Computed values

* Ba2LaIrO6 (P4_2/m): r2SCAN meta-GGA energy above hull 0.0 meV/atom, cohesive energy 5.75 eV/atom, density 7.40 g/cm³, formation energy with spin-orbit coupling -2.550 eV/atom
* Na2ErPuO6 (R-3): r2SCAN meta-GGA volume 13.5 Å³ per atom
* PdS2Cl6 (P-1), at 2 GPa: r2SCAN+D3(BJ) (remark: doubtful: it relaxed to a cell whose proportions differ from the given one's by over 8%; without LO-TO splitting) top optical phonon 503 cm⁻¹
* K3CuO2 (P4_12_12), temperature: 300: Boltzmann equation in PET-MAD, on a structure that the potential relaxed and DFT didn't mean width of the phonons, as a share of their frequency, at 300 K by the Boltzmann equation in a learned potential 8.50 %
* Li2WO3(TeO3) (P2_1/c): r2SCAN+D3 energy of formation -2.04 eV per atom
* BaRhZn2Ge (P4/mmm): r2SCAN meta-GGA states at the Fermi level 0.60 per eV per atom
* Zr2Cu5Zn12 (R-3m): r2SCAN meta-GGA interband ε2 (3 eV) 12, interband ε2 (5 eV) 7.7
* Cs4FeO4 (P21/c): r2SCAN+U energy of formation -1.51 eV per atom
* Sr2NiF6 (P-3m1): PET-OMat-S (machine-learned potential) volume 13.2 Å³ per atom
* Ag2MnV2Se6 (C2/m): r2SCAN meta-GGA mean Bader charge (Ag) 0.33 e, mean Bader charge (Mn) 1.17 e, mean Bader charge (V) 1.38 e, mean Bader charge (Se) -0.77 e
* Bi2NiSnO6 (P2_1/c): r2SCAN+U electron density of states mass 2.1 m_e, effective density of conduction states at 300 K 7.7e+19 per cm³, distance to the next conduction band of its spin 0.35 eV, hole mass 2.7 m_e, hole density of states mass 5.3 m_e, effective density of valence states at 300 K 3.1e+20 per cm³
* BaZnPuO5 (C2/c): r2SCAN meta-GGA electron mass (at 2° from c) 4.1 m_e, electron mass (along b) 13 m_e, electron mass (at 2° from the normal to the bc plane) 28 m_e